DFT results

With r²SCAN, we obtain for Mo1 Ti1 V2 (space group #123) a plasma frequency of 4.95 eV, a rms Fermi velocity of 3.62 ×10⁵ m/s, a resistivity times mean free path of 7.66 ×10⁻¹⁶ Ω m², a lowest plasma frequency of 3.88 eV, a highest plasma frequency of 5.40 eV and a resistivity times mean free path along best axis of 6.43 ×10⁻¹⁶ Ω m². Calculations on Ge4 Rh4 Y3 (space group #71) with r²SCAN yield a plasma frequency of 3.11 eV, a rms Fermi velocity of 3.73 ×10⁵ m/s, a resistivity times mean free path of 20.1 ×10⁻¹⁶ Ω m², a lowest plasma frequency of 2.26 eV, a highest plasma frequency of 4.04 eV and a resistivity times mean free path along best axis of 11.6 ×10⁻¹⁶ Ω m². Calculations on Nb4Rh5In (space group P4/mmm) with r²SCAN yield a plasma frequency of 5.92 eV, a rms Fermi velocity of 5.54 ×10⁵ m/s, a resistivity times mean free path of 8.13 ×10⁻¹⁶ Ω m², a lowest plasma frequency of 5.20 eV, a highest plasma frequency of 6.25 eV and a resistivity times mean free path along best axis of 7.22 ×10⁻¹⁶ Ω m². Calculations on Ag1 Te2 (space group #194) with r2SCAN+rVV10 yield a plasma frequency of 3.90 eV, a rms Fermi velocity of 6.19 ×10⁵ m/s, a resistivity times mean free path of 20.6 ×10⁻¹⁶ Ω m², a lowest plasma frequency of 3.76 eV, a highest plasma frequency of 4.17 eV and a resistivity times mean free path along best axis of 18.2 ×10⁻¹⁶ Ω m². With r²SCAN, we obtain for CePtSi2 (space group Cmcm) a plasma frequency of 2.86 eV, a rms Fermi velocity of 2.95 ×10⁵ m/s, a resistivity times mean free path of 20.6 ×10⁻¹⁶ Ω m², a lowest plasma frequency of 2.40 eV, a highest plasma frequency of 3.11 eV and a resistivity times mean free path along best axis of 17.9 ×10⁻¹⁶ Ω m². Calculations on Zr6ZnGa (space group Pm-3) with r²SCAN yield a plasma frequency of 2.95 eV, a rms Fermi velocity of 4.27 ×10⁵ m/s and a resistivity times mean free path of 26.1 ×10⁻¹⁶ Ω m². Calculations on Pd8 Rh1 V2 (space group #12) with r²SCAN yield a plasma frequency of 3.01 eV, a rms Fermi velocity of 2.59 ×10⁵ m/s, a resistivity times mean free path of 16.7 ×10⁻¹⁶ Ω m², a lowest plasma frequency of 2.69 eV, a highest plasma frequency of 3.17 eV and a resistivity times mean free path along best axis of 14.7 ×10⁻¹⁶ Ω m². Calculations on Ir2 Ni1 Y4 (space group #166) with r²SCAN yield a plasma frequency of 4.12 eV, a rms Fermi velocity of 5.54 ×10⁵ m/s, a resistivity times mean free path of 16.6 ×10⁻¹⁶ Ω m², a lowest plasma frequency of 3.94 eV, a highest plasma frequency of 4.20 eV and a resistivity times mean free path along best axis of 16.2 ×10⁻¹⁶ Ω m². With r²SCAN, we obtain for In1 Ir4 Si3 Y2 (space group #115) a plasma frequency of 3.92 eV, a rms Fermi velocity of 4.34 ×10⁵ m/s, a resistivity times mean free path of 15.0 ×10⁻¹⁶ Ω m², a lowest plasma frequency of 3.20 eV, a highest plasma frequency of 4.23 eV and a resistivity times mean free path along best axis of 13.5 ×10⁻¹⁶ Ω m². Calculations on Ca3 Cu2 Ga9 (space group #71) with r²SCAN yield a plasma frequency of 3.64 eV, a rms Fermi velocity of 7.00 ×10⁵ m/s, a resistivity times mean free path of 27.6 ×10⁻¹⁶ Ω m², a lowest plasma frequency of 2.81 eV, a highest plasma frequency of 4.44 eV and a resistivity times mean free path along best axis of 19.2 ×10⁻¹⁶ Ω m². Calculations on La1 O12 W4 (space group #229) with r2SCAN+U yield a plasma frequency of 4.68 eV, a rms Fermi velocity of 7.52 ×10⁵ m/s, a resistivity times mean free path of 17.0 ×10⁻¹⁶ Ω m² and a spin polarisation of current of 19 %. With r²SCAN, we obtain for As2 N1 Zr6 (space group #12) a plasma frequency of 2.88 eV, a rms Fermi velocity of 3.23 ×10⁵ m/s, a resistivity times mean free path of 20.2 ×10⁻¹⁶ Ω m², a lowest plasma frequency of 1.85 eV, a highest plasma frequency of 3.76 eV and a resistivity times mean free path along best axis of 12.2 ×10⁻¹⁶ Ω m².